RbKS [F-43m] was studied in DFT-r2SCAN, where its unit cell volume (Z = 4) equals 437.3 Å³. Within DFT-r2SCAN, SrAuAs [P-6m2] is found to have a unit cell volume of 223.8 Å³ and a number of formula units Z of 3.